First-principles data

Formula  Theory  Remark  Static relative permittivity εr
amorphous 43.4ZrO₂-20.5Al₂O₃-36.1HfO₂ (mol%)  DFT-r2SCAN  a learned potential made the glass  18.248
amorphous As40Ga27Se33  DFT-r2SCAN  a learned potential made the glass  14.7
amorphous Zn66In29Si5 oxide  DFT-r2SCAN  a learned potential made the glass  13.489
amorphous Si60N21H19 at 2.172 g/cm³  DFT-r2SCAN  a learned potential made the glass  11.484
amorphous 23.5Al₂O₃-43.2HfO₂-33.3BaO (mol%)  DFT-r2SCAN  a learned potential made the glass  12.4
amorphous 70.1SiO₂-18.8Al₂O₃-11B₂O₃ (mol%)  DFT-r2SCAN  a learned potential made the glass  4.750
amorphous 61Ta₂O₅-39Al₂O₃ (mol%)  DFT-r2SCAN  a learned potential made the glass  13.495
amorphous 50SiO₂-22GeO₂-22TiO₂-6BaO (mol%)  DFT-r2SCAN  a learned potential made the glass  7.091
amorphous Si62B38 oxide  DFT-r2SCAN  a learned potential made the glass  3.65